Q: What does r²SCAN give for LaHfNbO6 in P312?
A: The calculated density is 6.559 g/cm³, the mean distance to the closest neighbouring atom is 2.054 Å, the a-axis length is 5.382 Å, the c-axis lattice parameter is 5.110 Å and the mean bond length between the Nb site and its 6 nearest neighbours is 1.994 Å.

Task: estimate the r²SCAN+U+rVV10 result for Fe3(PO4)(OH)6·6H2O in P1.
Answer: calculated density 2.56 g/cm³ and energy relative to the most stable decomposition products 42 meV atom⁻¹

Q: What does r²SCAN give for Ba2ZrO3 in Immm?
A: The calculated density is 5.97 g/cm³, the energy relative to the most stable decomposition products is 121 meV atom⁻¹, the cohesive energy is 5.92 eV atom⁻¹ and the electronic density of states at the Fermi level N(EF) is 0.12 per eV per atom.

Q: What does r²SCAN give for Ba2Ag3Ga in Pmm2?
A: The calculated density is 6.307 g/cm³, the mean distance to the closest neighbouring atom is 2.972 Å, the a-axis length is 4.421 Å, the b-axis length is 4.823 Å, the c-axis lattice parameter is 8.249 Å and the mean bond length between the Ag site and its 3 nearest neighbours is 2.798 Å.

Task: estimate the r²SCAN result for YRhZnSi in Pnnm.
Answer: calculated density 6.72 g/cm³, energy relative to the most stable decomposition products 127 meV atom⁻¹, cohesive energy 4.71 eV atom⁻¹ and electronic density of states at the Fermi level N(EF) 0.50 per eV per atom

Task: estimate the r²SCAN result for LuNi2Ge2 in I4/mmm.
Answer: calculated density 9.40 g/cm³, energy relative to the most stable decomposition products -29 meV atom⁻¹, cohesive energy 4.91 eV atom⁻¹ and electronic density of states at the Fermi level N(EF) 0.59 per eV per atom

Q: What does r²SCAN give for Mg2Au4ZnGe in R-3m (remark: elastically unstable)?
A: The calculated density is 11.8 g/cm³.

Task: estimate the r²SCAN result for Mn3WS6 in R3.
Answer: calculated density 4.79 g/cm³, energy relative to the most stable decomposition products 167 meV atom⁻¹ and cohesive energy 4.33 eV atom⁻¹

Task: estimate the r²SCAN+rVV10 result for a-Te-Sb-Se (36 at.% Sb and 25 at.% Se, balance Te) (remark: a learned potential made the glass).
Answer: mass density (ρ) 5.614 g/cm³, E 20.403 GPa, average CN 2.592, average nearest-neighbor bond length 2.789 Å and E_form -0.070 eV atom⁻¹

Q: What does r²SCAN give for cubic antiperovskite Ca3PN?
A: The calculated density is 2.64 g/cm³, the energy relative to the most stable decomposition products is 28 meV atom⁻¹ and the cohesive energy is 4.10 eV atom⁻¹.

Q: What does r²SCAN give for CaThNb2O8 in C2?
A: The calculated density is 6.22 g/cm³, the energy relative to the most stable decomposition products is 1 meV atom⁻¹ and the cohesive energy is 7.03 eV atom⁻¹.
When CaThNb2O8 (monoclinic, C2/c) is measured, the density is 6.18 g/cm³ (powder).

Q: What does r²SCAN give for TiTcO4 in I41md?
A: The calculated density is 5.40 g/cm³ and the cohesive energy is 6.20 eV atom⁻¹.

Q: What does r²SCAN+rVV10 give for amorphous Si76La24 oxynitride with 48% N (remark: a learned potential made the glass)?
A: The mass density (ρ) is 3.81 g/cm³.

Q: What does r²SCAN give for Fe-P-C metallic glass (13 at.% P and 6 at.% C, balance Fe) (remark: a learned potential made the glass)?
A: The mass density (ρ) is 7.147 g/cm³, the average CN is 11.995, the average nearest-neighbor bond length is 2.550 Å and the E_form is 0.021 eV atom⁻¹.

Q: What does r²SCAN give for VGe in P213?
A: The calculated density is 7.230 g/cm³, the mean distance to the closest neighbouring atom is 2.447 Å, the a-axis length is 4.842 Å and the mean bond length between the V site and its 13 nearest neighbours is 2.770 Å.

Q: What does r²SCAN give for La3ZnO6 in Cmc21?
A: The calculated density is 6.02 g/cm³.

Q: What does r²SCAN+rVV10 give for amorphous silicon aluminum zirconium oxide (Al/(Si+Al+Zr) = 0.4, Zr/(Si+Al+Zr) = 0.18) (remark: a learned potential made the glass)?
A: The mass density (ρ) is 3.04 g/cm³.

Q: What does a learned potential give for amorphous Si63Al37 oxynitride with 27% N?
A: The mass density (ρ) is 2.672 g/cm³, the atomic density (N) is 79.802 atoms/nm³ and the mean cationic coordination number is 4.091.

Task: estimate the r²SCAN result for Mn2C in P-31m.
Answer: calculated density 6.50 g/cm³

Q: What does r²SCAN+rVV10 give for Rb2PdF6 in P63mc?
A: The calculated density is 4.52 g/cm³, the energy relative to the most stable decomposition products is -70 meV atom⁻¹ and the cohesive energy is 3.65 eV atom⁻¹.

Task: estimate the r²SCAN+rVV10 result for amorphous aluminum silicon oxide (Si/(Al+Si) = 0.44) (remark: a learned potential made the glass).
Answer: mass density (ρ) 2.718 g/cm³, E 108.015 GPa, mean cationic coordination number ⟨CN⟩ 4.261, average nearest-neighbor bond length 1.725 Å and E_form -3.055 eV atom⁻¹

Q: What does r²SCAN give for RaFeO3 in P4/mbm?
A: The calculated density is 8.21 g/cm³, the energy relative to the most stable decomposition products is 109 meV atom⁻¹ and the cohesive energy is 5.00 eV atom⁻¹.

Q: What does r²SCAN give for Au3Cu2 in Fmmm?
A: The calculated density is 15.74 g/cm³, the mean distance to the closest neighbouring atom is 2.679 Å and the mean bond length at the Au site for 12-fold coordination is 2.810 Å.

Q: What does GGA-PBEsol give for LiTi5N6 in C2/m?
A: The calculated density is 5.02 g/cm³, the energy relative to the most stable decomposition products is -21 meV atom⁻¹ and the electronic density of states at the Fermi level N(EF) is 0.31 per eV per atom.

Task: estimate the r²SCAN result for amorphous W79Si21 (remark: a learned potential made the glass).
Answer: mass density (ρ) 16.172 g/cm³, average CN 12.49, average nearest-neighbor bond length 2.824 Å and E_form 0.216 eV atom⁻¹

Task: estimate the r²SCAN result for AuInO2 in R-3m.
Answer: calculated density 9.68 g/cm³, energy relative to the most stable decomposition products 26 meV atom⁻¹ and cohesive energy 4.05 eV atom⁻¹

Q: What does r²SCAN give for Heusler ScCu2In in Fm-3m?
A: The calculated density is 7.40 g/cm³, the energy relative to the most stable decomposition products is 9 meV atom⁻¹, the cohesive energy is 3.91 eV atom⁻¹ and the electronic density of states at the Fermi level N(EF) is 0.36 per eV per atom.

Q: What does r²SCAN+U+rVV10 give for MnMoSeO6 in P21212?
A: The calculated density is 4.74 g/cm³ and the energy relative to the most stable decomposition products is 57 meV atom⁻¹.

Task: estimate the r²SCAN result for YZr2Ni2 in I4/mmm.
Answer: calculated density 6.457 g/cm³, mean distance to the closest neighbouring atom 2.638 Å, a-axis length 4.468 Å, c-axis lattice parameter 10.02 Å and mean bond length between the Zr site and its 4 nearest neighbours 2.611 Å

Q: What does r²SCAN give for Y6Fe3Ni in P-6m2?
A: The calculated density is 4.95 g/cm³, the energy relative to the most stable decomposition products is 131 meV atom⁻¹, the cohesive energy is 4.30 eV atom⁻¹ and the electronic density of states at the Fermi level N(EF) is 0.65 per eV per atom.

Task: estimate the r²SCAN result for Cs4TeO5 in I4.
Answer: calculated density 5.15 g/cm³, energy relative to the most stable decomposition products -63 meV atom⁻¹ and cohesive energy 3.46 eV atom⁻¹

Q: What does r²SCAN give for ZrRh4Sn3 in I4/mmm?
A: The calculated density is 10.5 g/cm³.